Calculated properties

Formula, Space group, System, Functional, Result, experiment
BaNi6C2, Fd-3m, -, r2SCAN+rVV10, formation energy 0.01 eV/atom, -
KNi4S4, I4/m, -, DFT-r2SCAN, volume 16.5 Å³/atom, -
CaAlBO4, I-4, -, DFT-PBE, net magnetic moment 0.00 μB/atom, -
GaBP2, P-4m2, (001) plane strained biaxially by +1%, PBEsol on HSE06 bands + SOC, "hole mobility at 300 K (mean over directions) 623.9 cm²/(V s); hole mobility at 300 K (in the strained plane, on average) 583.1 cm²/(V s)", -
Np2AgAu3Ge4, P-4m2, -, DFT-r2SCAN, net magnetic moment 0.00 μB/atom, -
alpha-platinum dioxide, P-3m1, -, r2SCAN+rVV10, density 11.10 g/cm³; cohesive energy 4.54 eV/atom, density = 10.2 g/cm³
CsGeTaS5, P-1, -, DFT-HSE06, calculated band gap 1.71 eV, CsGeTaS5 (triclinic): band gap = 1.99 eV
lithium metathioborate (LiBS2), Fmmm, -, TASK, calculated excess of the least direct gap over the band gap in TASK 0.00 eV, -